{"formula": "SrSO4", "sg": "F-43m", "xc": "DFT (r2SCAN)", "conventional cell volume [Å³]": 363.4, "number of atoms in the cell": 24}
{"formula": "monoclinic InBr2", "sg": "C2/m, #12", "xc": "DFT (LDA)", "conventional cell volume [Å³]": 390.7, "number of formula units Z": 4}